First-principles data

* Ti3Ir2In3 [P-62m, hexagonal]: DFT-r2SCAN bulk modulus K 150 GPa
* MgFeIn4 [Pmma]: DFT-r2SCAN bulk modulus K 53 GPa
* CaBeGe [P6_3/mmc, hexagonal]: DFT-r2SCAN bulk modulus K 63 GPa
* Sc3Ru3BP2 [P-62m]: DFT-r2SCAN bulk modulus K 186 GPa